| crystal | space group | theory | mean distance from the Bi site to its 4 nearest neighbours [Å] |
|---|---|---|---|
| Li2CuBiS4 | Pc | DFT-r2SCAN | 2.510 |